Calculated properties

Task: estimate the r2SCAN meta-GGA result for CrNaP₂S₆ (P2₁/c).
Answer: volume of the conventional unit cell (Z = 4) 919.6 Å³

Q: What does HSE06+D3 give for rhombohedral YOF (R-3m)?
A: The conventional cell volume (hexagonal axes) is 230.4 Å³ and the number of atoms in the cell is 18.

Task: estimate the GGA-PBEsol result for Au (I4/mmm).
Answer: conventional cell volume (2 atoms) 34.29 Å³

Task: estimate the r²SCAN+U result for Ni5GeO4(BO3)2 (Pnma).
Answer: cell volume V (Z = 4) 666.0 Å³

Q: What does RPBE give for Ni4GeSi3 (R3)?
A: The volume of the unit cell (hexagonal axes) is 293.7 Å³, the number of atoms in the cell is 24 and the volume per atom is 12.24 Å³.

Task: estimate the PET-MAD-S 1.6 (machine-learned potential) result for B19 AuCd (Pmma).
Answer: unit-cell volume 75.29 Å³ and number of atoms in the cell 4

Task: estimate the GGA-PBE result for Ga₂SeTe₃Tl₂ (Pma2).
Answer: volume of the conventional unit cell 500.3 Å³ and number of atoms in the cell 16

Q: What does SCAN+rVV10 give for Mo₃S₅TaTe₃ (P3m1)?
A: The cell volume is 250.3 Å³ and the number of formula units Z is 1.